HfGeTe4 (Cmc21), holes by r2SCAN + SOC (remark: The undoped crystal's own electrons and holes change the coefficient by 10 μV/K or more up to 10¹⁸ per cm³ at 600 K and up to 10¹⁹ at 900 K, and the second set's often at heavier doping and lower temperature too. Those values hang on the gap, and on giving electrons and holes the same relaxation time. r2SCAN usually makes a gap too narrow. HSE06 gives these bands a gap of 0.64 eV) → maximum power factor divided by relaxation time at 300 K 4.4 ×10¹⁰ W/(m K² s), maximum power factor divided by relaxation time at 600 K 12 ×10¹⁰ W/(m K² s), maximum power factor divided by relaxation time at 900 K 20 ×10¹⁰ W/(m K² s)
Ca3SbBO3 (P63/mmc), temperature: 300 by hybrid DFT (HSE06) → c-axis lattice thermal conductivity at 300 K from the Boltzmann transport equation with HSE06 2.40 W m⁻¹ K⁻¹